Calculated properties

Crystal, Symmetry, Method, Result
Y3PtAl3Sn2, P-62m, HSE12s, unit cell volume 196.4 Å³; number of formula units Z 1
Ti2Si, I4/mcm, r2SCAN+D3(BJ)+SOC, volume of the conventional unit cell 181.5 Å³; number of atoms in the cell 12
SbSe, "P-3m1, no. 164", vdW-DF-cx, volume of the conventional unit cell 326.0 Å³; number of formula units Z 6; volume per atom 27.17 Å³
ScIrO4, "P21/c, no. 14", DFT-r2SCAN, unit-cell volume (Z = 4) 266.8 Å³
KAgSe, P63/mmc, DFT-PBEsol, conventional cell volume 160.2 Å³; number of formula units Z 2
Pt2AgAu, "P2/m, no. 10", r2SCAN+SOC, unit cell volume (4 atoms) 64.39 Å³
indium antimony telluride, "I4/mmm, no. 139", r2SCAN+rVV10, unit cell volume (Z = 2) 346.0 Å³
Zr2PdAuCu2In2, "P-4m2, no. 115", DFT-PBEsol, unit-cell volume 137.3 Å³; number of formula units Z 1